formula	space group	theory	Cu local moment (4f moments not included) [μ_B]
TmCuB5O10	Ibam, No. 72	r²SCAN+U	0.74